First-principles data

According to r2SCAN+U, Mn5O9 (space group C2/m) (remark: the magnetic order is undecided) has a magnetic moment of 11.00 μB/formula unit.